Simulation summary

Fe2GeO5 (P-1)
functional: r2SCAN meta-GGA
net magnetization: 0.00 μB/atom

CsGaO2 (I-42d)
functional: GGA-PBE
density ρ: 5.30 g/cm^3
decomposition energy (negative if stable): -111 meV per atom
cohesive energy: 4.14 eV atom⁻¹

Zr3Pt4Sb4 (I-42m)
functional: r2SCAN+rVV10
density ρ: 10.13 g/cm^3
cohesive energy: 5.86 eV atom⁻¹

Ag2AlCrO4 (R-3m)
functional: r2SCAN+U
FM stabilisation energy with both spin configurations on a common structure: -26.4 meV per magnetic atom
change in the magnetic energy difference (antiparallel minus parallel) per 1% volume increase: 4.36 meV per magnetic atom
relative volume difference between parallel and antiparallel spin alignments (parallel minus antiparallel): 0.46 %
ratio of magnetic moment magnitudes, parallel to antiparallel spin order: 1.02
fraction of the energy advantage of antiparallel over parallel spins lost on a 1% increase in volume: 16.5 %
AFM stabilization energy relative to FM order at identical geometry: 26 meV per magnetic atom